## ScCu4P2 (space group R-3m)
DFT-PBEsol results
cell volume V (hexagonal axes, Z = 3): 274.6 Å³